[r²SCAN on a learned potential's paths] cubic Ba2ZrTiO6 (Fm-3m), diffusion of interstitial Ba, ion charge: 2, path: the easiest: migration energy = 0.34 eV
[HSE06] wurtzite GaN, diffusion of interstitial H, q = +1: 2D migration barrier in the (0 0 1) plane = 1.06 eV
[r2SCAN] AlN (P63mc), La migration by the vacancy mechanism, wurtzite, on Al's site, paired with a vacancy of Al, charge -3: 2D migration barrier in the (0 0 1) plane = 3.27 eV, activation barrier for 3D migration (upper bound) = 3.57 eV
[RPA+ on HSE06's orbitals] Al2O3, Cl migration by the interstitial mechanism, corundum, charge +1 (remark: this method missed its lab check): migration barrier in all three dimensions = 1.73 eV